* ZnCsP [P6$_{3}$/mmc]: DFT-PBEsol (remark: doubtful) average electronic part of the relative permittivity 8.668, polarization-averaged long-wavelength refractive index 2.944
* La3AgIn3Ge2 [P-62m]: DFT-r2SCAN (remark: metallic, and in good metals electrons carry most of the heat) B/G ratio 2.08, longitudinal wave velocity 3.84 km/s, v$_{t}$ 2.08 km/s, average speed of sound 2.32 km/s, characteristic Debye temperature Θ 235 K, glass limit of κ$_{lat}$ 0.51 W/(m K)
* PtNa$_{2}$F$_{6}$ [P321], holes: HSE06 + SOC (remark: The holes are so heavy that they may hop rather than move in bands, which the calculation assumes) thermopower at 900 K for a doping level of 1e+18 cm⁻³ 817 μV/K, thermopower at 900 K for a doping level of 1e+19 cm⁻³ 620 μV/K, thermopower at 900 K for a doping level of 1e+20 cm⁻³ 421 μV/K, thermopower at 900 K for a doping level of 1e+21 cm⁻³ 217 μV/K
* Sr$_{4}$S$_{3}$ [R$\bar{3}$m]: r2SCAN+rVV10 energy above the ground-state hull 44 meV per atom, E$_{coh}$ 4.52 eV/atom, mass per unit volume 3.39 g cm⁻³
* SnHgSr$_{2}$ [Fm$\bar{3}$m]: r2SCAN+rVV10 −ΔE$_{rxn}$ for N$_{2}$ uptake 1.20 eV per molecule
* Np$_{2}$RbBr$_{11}$ [Ibam]: r2SCAN+U magnitude of the spin contribution to the neptunium magnetic moment in the presence of SOC 2.30 μB
* MoNbMg$_{2}$O$_{6}$ [R3]: r2SCAN+U first-neighbor distance r(Nb–O) 1.95 Å, first-neighbor distance r(Mg–O) 2.00 Å, first-neighbor distance r(Mo–O) 2.10 Å
* Ca2MgPt3 [R-3m]: DFT-r2SCAN ε$_{1}$ at 633 nm -1.1, imaginary part of the dielectric function at 633 nm 16
* Na3SbO3 [I-43m], interstitial H, in the growth that favours it most: r2SCAN with HSE06 band edges midgap formation energy 1.54 eV
* C6H16F4N2Si [P21]: r2SCAN+rVV10 mean Bader charge on nitrogen atoms -1.21 e, mean Bader charge on hydrogen atoms 0.06 e, mean Bader charge on silicon atoms 3.33 e, mean Bader charge on carbon atoms 0.28 e, mean Bader charge on fluorine atoms -0.88 e
* Ca$_{3}$Ba$_{2}$Sb$_{4}$ [P2$_{1}$/c]: r2SCAN and r2SCAN+rVV10 ε$_{s}$ 19.5
* Ge$_{3}$S$_{2}$Te$_{4}$ [P3m1], (0001)-plane biaxial strain: +1%, cell clamped out of plane: DFT-HSE06 theoretical bandgap energy 0.00 eV